Crystal; Symmetry; Method; Result
La4Ni2O9; C222, No. 21; r2SCAN meta-GGA; "cell volume 381.3 Å³; number of formula units Z 2; volume per atom 12.71 Å³"
Sb2O2ICl; C2/m, No. 12; r2SCAN meta-GGA; "cell volume (24 atoms) 630.2 Å³; volume per atom 26.26 Å³"